Computed values

- Ag2Pd4Ba3 (C2/m, #12): DFT-r2SCAN K0 53 GPa
- Au4Fr3 (Cmcm, #63): DFT-r2SCAN volume 35 A^3/atom
- La4Ge5Si2 (P2/m, #10): DFT-r2SCAN Drude plasma energy ħΩ_p 3.14 eV, vF,rms 4.53 ×10⁵ m/s, ρ·λ 24.8 ×10⁻¹⁶ Ω m², lowest free-carrier plasma energy 2.52 eV, highest plasma frequency ωp in any direction 3.92 eV, ρλ along the most favorable axis 17.0 ×10⁻¹⁶ Ω m²
- ScGeNO2 (Imma, #74): DFT-r2SCAN E_f -1.9 eV atom⁻¹
- Mg2VN3 (Cmc21), C on N's site, site 4a at 0 0.36 0.13, in the growth that favours it most: r²SCAN with HSE06 band edges defect formation energy with EF halfway between the VBM and CBM 2.17 eV
- Zn3AuAg4Sr2 (P-4m2, #115): DFT-r2SCAN silver 4d occupation number per atom 9.9, occupied Ag 4d band centre relative to EF -5.12 eV, gold 5d occupation number per atom 9.8, occupied Au 5d band centre relative to EF -4.44 eV, zinc 3d occupation number per atom 10, occupied Zn 3d band centre relative to EF -7.53 eV
- CdInPSe (R3m), F on Se's site: r²SCAN+rVV10 with HSE06 band edges (remark: further charges may be stable) (1+/1−) defect level above the top of the valence band 1.35 eV, (1+/1−) defect level below the bottom of the conduction band 0.01 eV
- CaHPO4·2H2O (Cc), electrons: HSE06 + SOC thermoelectric power at 300 K and a carrier density of 1e+18 cm⁻³ -404 uV/K, thermoelectric power at 300 K and a carrier density of 1e+19 cm⁻³ -214 uV/K, thermoelectric power at 300 K and a carrier density of 1e+20 cm⁻³ -69 uV/K